Calculated properties

With DFT-PBEsol, we obtain for tetragonal intermetallic TaRu₂Al in #123 a volume of the unit cell (4 atoms) of 57.94 Å³ and a volume per atom of 14.48 Å³.
Calculations on monoclinic AsPO₄ in #9 with DFT (r2SCAN) yield a volume of the unit cell (Z = 4) of 318.0 Å³.
Calculations on FePd3Cu in Cmcm with r2SCAN+rVV10 yield a volume of the unit cell of 272.5 Å³, a number of atoms in the cell of 20 and a volume per atom of 13.62 Å³.
Calculations on tetragonal BeSiP₂ in #122 with r2SCAN+rVV10 yield a volume of the unit cell of 265.6 Å³ and a number of atoms in the cell of 16.
Calculations on tetragonal magnesium ruthenium gallium phosphide (Mg₂Ru₅GaP₂) in #127 with DFT (r2SCAN) yield a volume of the unit cell of 284.8 Å³, a number of formula units Z of 2 and a volume per atom of 14.24 Å³.
Calculations on HgMg3Se3Te in P3m1 with PET-OMat-S (machine-learned potential) yield a volume of the unit cell of 235.1 Å³ and a number of formula units Z of 1.
With rMS-RPBEl, we obtain for orthorhombic Ga₂In₂NSb₃ in #25 a volume of the unit cell of 213.6 Å³ and a number of formula units Z of 1.
Calculations on HfZrI6 in P-62m with r2SCAN+rVV10 yield a volume of the unit cell of 607.5 Å³, a number of formula units Z of 2 and a volume per atom of 37.97 Å³.
Calculations on rhombohedral scandium indium hafnium selenide (Sc₃In₃HfSe₈) in #166 with DFT (r2SCAN) yield a volume of the unit cell (hexagonal axes, Z = 3) of 1204 Å³.
With DFT (r2SCAN), we obtain for orthopyroxene manganese metagermanate a volume of the unit cell (80 atoms) of 976.0 Å³.
Calculations on tetragonal GdB₂C₂ in #127 with DFT-PBE yield a volume of the unit cell of 105.5 Å³ and a number of formula units Z of 2.
Calculations on rhombohedral Cs₅As₂Br₁₂ in #166 with r2SCAN+rVV10 yield a volume of the unit cell (hexagonal axes) of 2202 Å³ and a number of formula units Z of 3.